Computed values

| Compound | Symmetry | Case | Functional | Largest long-lived d-shell local moment in the paramagnetic state [μ_B] | Maximum instantaneous local moment of a d shell [μ_B] | m*/m_band |
|---|---|---|---|---|---|---|
| (110)-oriented ScHfRhCo surface | #216 | t_film = 11.2 Å | PBEsol+DMFT | 0.296 | 1.475 | 1.283 |